{"compound": "La₆Te₄SO", "space_group": "C2/m, #12", "method": "MACE-MPA-0 (machine-learned potential)", "atomic volume [Å^3/atom]": 29.2}
{"compound": "Nd₂Co₂Al", "space_group": "Immm, #71", "method": "r²SCAN", "atomic volume [Å^3/atom]": 20.5}